{"formula": "Dy2Rh3Si5", "sg": "Ibam", "xc": "r2SCAN meta-GGA", "imaginary dielectric function ε_2 (interband only) at 0.5 eV": 74, "imaginary dielectric function ε_2 (interband only) at 0.75 eV": 40, "imaginary dielectric function ε_2 (interband only) at 1 eV": 27, "imaginary dielectric function ε_2 (interband only) at 1.25 eV": 22, "imaginary dielectric function ε_2 (interband only) at 1.5 eV": 18, "imaginary dielectric function ε_2 (interband only) at 2 eV": 13}
{"formula": "RhGeSe₄", "sg": "C2/m, no. 12", "xc": "r2SCAN+rVV10", "imaginary dielectric function ε_2 (interband only) at 3 eV": 18, "imaginary dielectric function ε_2 (interband only) at 5 eV": 7.9}
{"formula": "Zr₆PtBi₂", "sg": "P6̄2m, no. 189", "xc": "r2SCAN meta-GGA", "imaginary dielectric function ε_2 (interband only) at 0.5 eV": 45, "imaginary dielectric function ε_2 (interband only) at 0.75 eV": 34, "imaginary dielectric function ε_2 (interband only) at 1 eV": 30, "imaginary dielectric function ε_2 (interband only) at 1.25 eV": 31, "imaginary dielectric function ε_2 (interband only) at 1.5 eV": 33, "imaginary dielectric function ε_2 (interband only) at 2 eV": 21}
{"formula": "Sc₂Ni₄AlSi₃", "sg": "P4̄m2, no. 115", "xc": "r2SCAN meta-GGA", "imaginary dielectric function ε_2 (interband only) at 0.5 eV": 61, "imaginary dielectric function ε_2 (interband only) at 0.75 eV": 40, "imaginary dielectric function ε_2 (interband only) at 1 eV": 28, "imaginary dielectric function ε_2 (interband only) at 1.25 eV": 17, "imaginary dielectric function ε_2 (interband only) at 1.5 eV": 12, "imaginary dielectric function ε_2 (interband only) at 2 eV": 11}
{"formula": "La4IrTeSe2", "sg": "P2/m", "xc": "r2SCAN+rVV10", "imaginary dielectric function ε_2 (interband only) at 3 eV": 8.9, "imaginary dielectric function ε_2 (interband only) at 5 eV": 9.1}
{"formula": "L21 Rh₂HfAl", "xc": "r2SCAN meta-GGA", "imaginary dielectric function ε_2 (interband only) at 0.5 eV": 7.5, "imaginary dielectric function ε_2 (interband only) at 0.75 eV": 7.5, "imaginary dielectric function ε_2 (interband only) at 1 eV": 12, "imaginary dielectric function ε_2 (interband only) at 1.25 eV": 21, "imaginary dielectric function ε_2 (interband only) at 1.5 eV": 16, "imaginary dielectric function ε_2 (interband only) at 2 eV": 16}
{"formula": "NbCoSi", "sg": "Pnma, no. 62", "xc": "r2SCAN meta-GGA", "imaginary dielectric function ε_2 (interband only) at 0.5 eV": 36, "imaginary dielectric function ε_2 (interband only) at 0.75 eV": 35, "imaginary dielectric function ε_2 (interband only) at 1 eV": 38, "imaginary dielectric function ε_2 (interband only) at 1.25 eV": 44, "imaginary dielectric function ε_2 (interband only) at 1.5 eV": 33, "imaginary dielectric function ε_2 (interband only) at 2 eV": 26}
{"formula": "ZrNb₃C₄", "sg": "Cmmm, no. 65", "xc": "r2SCAN meta-GGA", "imaginary dielectric function ε_2 (interband only) at 0.5 eV": 54, "imaginary dielectric function ε_2 (interband only) at 0.75 eV": 20, "imaginary dielectric function ε_2 (interband only) at 1 eV": 12, "imaginary dielectric function ε_2 (interband only) at 1.25 eV": 11, "imaginary dielectric function ε_2 (interband only) at 1.5 eV": 10, "imaginary dielectric function ε_2 (interband only) at 2 eV": 9.0}
{"formula": "CuInGa", "sg": "P4/nmm, no. 129", "xc": "r2SCAN meta-GGA", "imaginary dielectric function ε_2 (interband only) at 0.5 eV": 91, "imaginary dielectric function ε_2 (interband only) at 0.75 eV": 48, "imaginary dielectric function ε_2 (interband only) at 1 eV": 27, "imaginary dielectric function ε_2 (interband only) at 1.25 eV": 17, "imaginary dielectric function ε_2 (interband only) at 1.5 eV": 15, "imaginary dielectric function ε_2 (interband only) at 2 eV": 40}
{"formula": "Ba₂CuAuP₂", "sg": "P6̄m2, no. 187", "xc": "r2SCAN+rVV10", "imaginary dielectric function ε_2 (interband only) at 0.5 eV": 9.9, "imaginary dielectric function ε_2 (interband only) at 0.75 eV": 5.7, "imaginary dielectric function ε_2 (interband only) at 1 eV": 1.6, "imaginary dielectric function ε_2 (interband only) at 1.25 eV": 2.6, "imaginary dielectric function ε_2 (interband only) at 1.5 eV": 4.8, "imaginary dielectric function ε_2 (interband only) at 2 eV": 13}
{"formula": "ordered YZn₂Ga₁.₅Al₀.₅", "sg": "P4̄m2, no. 115", "xc": "r2SCAN meta-GGA", "imaginary dielectric function ε_2 (interband only) at 3 eV": 19, "imaginary dielectric function ε_2 (interband only) at 5 eV": 7.7}
{"formula": "MgPtAl", "sg": "P-62m", "xc": "r2SCAN meta-GGA", "imaginary dielectric function ε_2 (interband only) at 3 eV": 6.7, "imaginary dielectric function ε_2 (interband only) at 5 eV": 5.6}
{"formula": "La₆CuIn₅", "sg": "Cmmm, no. 65", "xc": "r2SCAN meta-GGA", "imaginary dielectric function ε_2 (interband only) at 0.5 eV": 36, "imaginary dielectric function ε_2 (interband only) at 0.75 eV": 30, "imaginary dielectric function ε_2 (interband only) at 1 eV": 42, "imaginary dielectric function ε_2 (interband only) at 1.25 eV": 38, "imaginary dielectric function ε_2 (interband only) at 1.5 eV": 29, "imaginary dielectric function ε_2 (interband only) at 2 eV": 21}
{"formula": "hcp elemental lead", "xc": "r2SCAN meta-GGA", "imaginary dielectric function ε_2 (interband only) at 0.5 eV": 49, "imaginary dielectric function ε_2 (interband only) at 0.75 eV": 29, "imaginary dielectric function ε_2 (interband only) at 1 eV": 23, "imaginary dielectric function ε_2 (interband only) at 1.25 eV": 20, "imaginary dielectric function ε_2 (interband only) at 1.5 eV": 19, "imaginary dielectric function ε_2 (interband only) at 2 eV": 25}
{"formula": "CaCu₂P₂", "sg": "P4/nmm, no. 129", "xc": "r2SCAN meta-GGA", "imaginary dielectric function ε_2 (interband only) at 3 eV": 12, "imaginary dielectric function ε_2 (interband only) at 5 eV": 9.0}
{"formula": "Cu₇AgAu₄", "sg": "C2/m, no. 12", "xc": "r2SCAN meta-GGA", "imaginary dielectric function ε_2 (interband only) at 0.5 eV": 114, "imaginary dielectric function ε_2 (interband only) at 0.75 eV": 56, "imaginary dielectric function ε_2 (interband only) at 1 eV": 30, "imaginary dielectric function ε_2 (interband only) at 1.25 eV": 20, "imaginary dielectric function ε_2 (interband only) at 1.5 eV": 11, "imaginary dielectric function ε_2 (interband only) at 2 eV": 9.8}